DFT results

tetragonal V7W (No. 139) was studied in GGA-PBEsol, where its elastic tensor component C33 equals 321.6 GPa, its elastic tensor component C44 equals 34.15 GPa, its νH equals 0.394, its isotropic aggregate VP equals 5.715 km s⁻¹, its transverse sound velocity vt of the polycrystalline aggregate equals 2.392 km s⁻¹ and its Debye temperature from elastic wave velocities equals 340.1 K.